Computed values

We ran DFT (LDA) on HfSn₂SiO₈ (I4̄m2) and found that its volume of the conventional unit cell is 279.9 Å³, its number of atoms in the cell is 24 and its volume per atom is 11.66 Å³.
When ScCu₃In₂O₆ (scandium copper indium oxide) (C2/m) is calculated with DFT (PBEsol), the volume of the conventional unit cell (Z = 2) is 319.6 Å³ and the volume per atom is 13.32 Å³.
When Bi₅GaSe₄Te₅ (P3m1) is calculated with r2SCAN+D3(BJ), the volume of the conventional unit cell (15 atoms) is 463.4 Å³ and the volume per atom is 30.89 Å³.
When CaMnRhAsP (Imm2) is calculated with PET-OMat-S (machine-learned potential), the volume of the conventional unit cell is 166.6 Å³ and the number of formula units Z is 2.
When Ta3Ir5 (Amm2) is calculated with OFR2, the volume of the conventional unit cell (Z = 2) is 244.1 Å³.
When Zr₈CN₂ (C2/m) is calculated with r2SCAN+D3(BJ), the volume of the conventional unit cell (Z = 2) is 390.4 Å³ and the volume per atom is 17.74 Å³.
When SrIn2As2 (P63/mmc) is calculated with r2SCAN+rVV10, the volume of the conventional unit cell is 281.2 Å³ and the number of atoms in the cell is 10.
We ran RPBE on rocksalt germanium(II) sulfide (Fm3̄m) and found that its volume of the conventional unit cell (8 atoms) is 168.4 Å³.
When Y₆N₃SeS₂ (C2/m) is calculated with DFT (r2SCAN), the volume of the conventional unit cell (24 atoms) is 434.9 Å³ and the volume per atom is 18.12 Å³.
When Ce₂TaPO₈ (Cm) is calculated with MACE-MPA-0 (machine-learned potential), the volume of the conventional unit cell is 293.8 Å³ and the number of atoms in the cell is 24.
We ran DFT (LDA) on CoNi₄Si₁₀ (cobalt nickel silicide) (R3̄m) and found that its volume of the conventional unit cell (hexagonal axes, 45 atoms) is 570.0 Å³.
When Bi₂SbAsSeTe₅ (Pm) is calculated with PBE+D3(BJ), the volume of the conventional unit cell is 307.9 Å³ and the number of atoms in the cell is 10.